Simulation summary

Task: estimate the GGA-PBEsol result for BaMoS3 (Pm-3m) (remark: without LO-TO splitting).
Answer: top optical phonon 345 cm-1